Ca5 P12 Rh19 (P-62m) was studied in r²SCAN, where its net moment per formula unit equals 0.00 μB.
Within vdW-DF-cx, Co3 Fe2 Mn1 Ni2 (P-4m2) (remark: not the ground state) is found to have a net moment per formula unit of 10.63 μB.